DFT results

Rh₃Se₈ (R-3) by r2SCAN meta-GGA -> volume of the unit cell (hexagonal axes, 33 atoms) 654.4 Å³
Zr₆Ni₁₆Ge₇ (Fm-3m) by r2SCAN meta-GGA -> volume of the unit cell 1549 Å³, number of atoms in the cell 116